First-principles data

cubic ThN2H2 (Pa-3)
functional: r2SCAN+rVV10
total spin moment: 0.00 μB per formula unit

orthorhombic lithium cobalt niobium oxide (LiCoNbO4) (Imma)
functional: r2SCAN+U
net magnetic moment: 0.00 μB/formula unit

rhombohedral CaAl2O7B2 (R32)
functional: r²SCAN
net moment per formula unit: 0.00 μB

tetragonal barium cyanamide
functional: r²SCAN
magnetic moment: 0.00 μB per formula unit

CsRbAu2 (P4/mmm)
functional: PBE
magnetic moment: 0.00 μB per formula unit

orthorhombic RhGa6 intermetallic (Ccce)
functional: r²SCAN
magnetic moment per formula unit: 0.00 μB

hexagonal palladium platinum boride (PdPt2B2) (P6_3/mmc)
functional: r²SCAN
magnetic moment per formula unit: 0.00 μB

tetragonal cadmium cobalt oxide (CdCoO2) (P-4m2)
functional: RPBE
remark: not the ground state
magnetic moment: 3.05 μB/formula unit